Computed values

Task: estimate the r2SCAN meta-GGA result for Ru6AlSi (space group P4/mmm).
Answer: unit cell volume 107.9 Å³ and number of formula units Z 1

Q: What does DFT (PBEsol) give for trigonal Cr2C (dichromium carbide) (space group P-31m)?
A: The unit cell volume is 86.04 Å³ and the number of formula units Z is 3.

Q: What does r2SCAN meta-GGA give for tetragonal Co2(PO4)F (space group I41/amd)?
A: The cell volume V (Z = 4) is 361.9 Å³ and the volume per atom is 11.31 Å³.

Task: estimate the rVV10 result for tetragonal Ga2Al3As5 (space group I-4m2).
Answer: cell volume 481.5 Å³, number of formula units Z 2 and volume per atom 24.07 Å³

Task: estimate the HSE06 hybrid DFT result for alpha-MgH2 (space group P42/mnm).
Answer: conventional cell volume 60.36 Å³ and number of atoms in the cell 6

Q: What does HISS give for Rb2TeS2 (space group Cmc21)?
A: The unit-cell volume (Z = 4) is 659.5 Å³.

Q: What does r²SCAN+rVV10 give for Cs2Ac2HfS6 (space group C2/m)?
A: The unit cell volume is 742.7 Å³, the number of atoms in the cell is 22 and the volume per atom is 33.76 Å³.

Q: What does SevenNet-0 (machine-learned potential) give for orthorhombic NbAsS (space group Immm)?
A: The unit-cell volume (Z = 4) is 212.7 Å³.

Q: What does r2SCAN meta-GGA give for tetragonal HfPd2Cu (space group I4/mmm)?
A: The unit cell volume is 121.7 Å³ and the number of formula units Z is 2.

Q: What does DFT (PBEsol) give for hexagonal Sc4InC2S (space group P-6m2)?
A: The cell volume is 132.5 Å³ and the number of formula units Z is 1.

Q: What does DFT (PBEsol) give for rhombohedral Cd3ZnS2Te2 (space group R3m)?
A: The conventional cell volume (hexagonal axes) is 663.5 Å³, the number of atoms in the cell is 24 and the volume per atom is 27.65 Å³.

Q: What does SevenNet-0 (machine-learned potential) give for tetragonal BaYFe2O5 (space group P4/mmm)?
A: The volume of the unit cell (9 atoms) is 121.4 Å³.